Computed values

r2SCAN run on BaMo2(PO4)3 (R-3c) finished: formation enthalpy = -2.44 eV per atom
r2SCAN run on Ni2Pd4As3 (Amm2) finished: formation enthalpy = -0.32 eV per atom
r2SCAN run on Sc2Ti2O5S2 (I4/mmm) (remark: has imaginary modes; without LO-TO splitting) finished: highest phonon wavenumber at q = 0 (without LO–TO splitting) = 881 cm-1
r2SCAN run on CuInZrS3 (P21/m) finished: average atomic basin volume of copper from Bader analysis = 12.2 Å3, average atomic basin volume of indium from Bader analysis = 27.5 Å3, average atomic basin volume of zirconium from Bader analysis = 12.5 Å3, average atomic basin volume of sulfur from Bader analysis = 26.5 Å3
r2SCAN run on BaSbF (P21/m) finished: atomic volume = 29.3 Å³ per atom
r²SCAN and r²SCAN+rVV10 run on AuSbS2 (C2/c) finished: optical dielectric constant = 7.87, ε_ionic = 2.78, n = 2.81, n_max − n_min = 0.232, electronic zero-frequency reflectivity R(0) = 0.225, clamped-ion polarisability = 16.6 Å³ per formula unit
r²SCAN + SOC run on Cu2GeO3 (Imm2), electrons (remark: The undoped crystal's own electrons and holes change the coefficient by 10 μV/K or more up to 10¹⁹ per cm³ at 300 K, up to 10²⁰ at 600 K and up to 10²⁰ at 900 K, and the second set's often at heavier doping and lower temperature too. Those values hang on the gap, and on giving electrons and holes the same relaxation time. r2SCAN can close a real gap. HSE06 gives these bands a gap of 1.30 eV) finished: thermopower at 600 K for a doping level of 1e+18 cm⁻³ = -82 μV/K, thermopower at 600 K for a doping level of 1e+19 cm⁻³ = -85 μV/K, thermopower at 600 K for a doping level of 1e+20 cm⁻³ = -90 μV/K
r2SCAN run on LaBiAl2O6 (Imm2) finished: wavenumber of the most intense infrared band = 414 cm-1, integrated intensity of the strongest infrared absorption band = 1876 km/mol, infrared intensity sum = 9924 km/mol, highest infrared-active longitudinal optical mode frequency = 769 cm-1